| Crystal | Symmetry | Method | Remark | Magnetic moment [μB/formula unit] |
|---|---|---|---|---|
| L12 Fe3Pt | Pm-3m | PBE | - | 8.54 |
| La2Pt4Ga3 | Cmce | r2SCAN | - | 0.00 |
| Hg2AgPu5 | Cmcm | r2SCAN | - | 31.81 |
| crednerite MnCuO2 | - | HSE06 | not the ground state | 4.0 |
| MnCoNiLi3O6 | C2 | r2SCAN+U | - | 0.00 |
| Tl2SnO3 | Pnma | HSE06 | - | 0.00 |
| Ca2NiRh3Ge4 | P-4m2 | r2SCAN | - | 0.00 |
| Fe3Ti | Pm-3m | MS-B86bl | doubtful | 5.75 |
| MgCaLiAsTe | P3m1 | r2SCAN | - | 0.00 |
| Ta2TiHfO8 | I4/mmm | PBEsol | doubtful; another spin order may be lower | 0.77 |
| Mg2Cu3Zn | R-3m | r2SCAN | - | 0.00 |
| MgCr3N4 | P21/m | r2SCAN | - | 0.00 |